According to r2SCAN, ZrAgIn2 in P4/mmm has a direction-averaged CLTE at 300 K (full QHA with r2SCAN) of 15.1 ×10⁻⁶ K⁻¹ and a proportion of the positive part of the thermal expansion coefficient α at 300 K cancelled by phonons with Grüneisen parameter γ < 0, from the r2SCAN functional of 0.00 %.